Calculated properties

formula  space group  theory  lightness (L*)  a*  b*  colour coordinate C* (CIELAB)
Na2Tl7  P-31m  r²SCAN  91  -1  2  2